Simulation summary

Compound, Case, Functional, Magnetic moment per atom [μB/atom]
RhCo3Pt, "(11-20) film, about 8 Å thick, with Cu for the outermost Rh", GGA-PBEsol, 1.22